At the r²SCAN level, Ba3Co(CN)3 (space group P63/m) shows a Fröhlich polaron constant α of conduction electrons of 1.84, a conduction-band polaron binding energy of 65 meV, an electron-polaron mass m_pol of 1.4 m0, a Fröhlich electron-phonon coupling parameter for holes of 2.49, an E_bind of the hole polaron of 90 meV and a hole polaron effective mass of 3.2 m0.
According to r2SCAN+rVV10 and r2SCAN, BiS2 (space group P21) has a Fröhlich polaron constant α of conduction electrons of 0.742, a conduction-band polaron binding energy of 19 meV, an electron-polaron mass m_pol of 0.29 m0, a Fröhlich electron-phonon coupling parameter for holes of 1.24, an E_bind of the hole polaron of 31 meV and a hole polaron effective mass of 0.94 m0.
According to r²SCAN, ZrGeO4 (space group I41/a) has a Fröhlich polaron constant α of conduction electrons of 2.57, a conduction-band polaron binding energy of 200 meV, an electron-polaron mass m_pol of 2.3 m0, a Fröhlich electron-phonon coupling parameter for holes of 4.28, an E_bind of the hole polaron of 343 meV and an averaged LO-phonon energy ELO of 75 meV.
At the r²SCAN level, ScTaIr2Sb2 (space group Pmn21) shows a Fröhlich polaron constant α of conduction electrons of 0.342, a conduction-band polaron binding energy of 9.4 meV, an electron-polaron mass m_pol of 0.64 m0, a Fröhlich electron-phonon coupling parameter for holes of 0.421, an E_bind of the hole polaron of 12 meV and a hole polaron effective mass of 0.77 m0.
At the r²SCAN level, CdBeSe2 (space group Cm) shows a Fröhlich polaron constant α of conduction electrons of 0.515, a conduction-band polaron binding energy of 17 meV, an electron-polaron mass m_pol of 0.20 m0, a Fröhlich electron-phonon coupling parameter for holes of 0.941, an E_bind of the hole polaron of 32 meV and a hole polaron effective mass of 0.56 m0.
At the r2SCAN+rVV10 and r2SCAN level, Sn(NH2)2F2 (space group C2/m) shows a Fröhlich polaron constant α of conduction electrons of 2.22, a conduction-band polaron binding energy of 108 meV, an electron-polaron mass m_pol of 0.65 m0, a Fröhlich electron-phonon coupling parameter for holes of 4.72, an E_bind of the hole polaron of 251 meV and an averaged LO-phonon energy ELO of 47 meV.
According to r2SCAN+rVV10 and r2SCAN, In3AlSb4 (space group P-43m) has a Fröhlich polaron constant α of conduction electrons of 0.045, a conduction-band polaron binding energy of 1.1 meV, an electron-polaron mass m_pol of 0.039 m0, a Fröhlich electron-phonon coupling parameter for holes of 0.140, an E_bind of the hole polaron of 3.3 meV and a hole polaron effective mass of 0.41 m0.
At the r²SCAN level, brownmillerite-type Sr2In2O5 shows a Fröhlich polaron constant α of conduction electrons of 1.66, a conduction-band polaron binding energy of 93 meV, an electron-polaron mass m_pol of 0.44 m0 and an averaged LO-phonon energy ELO of 55 meV.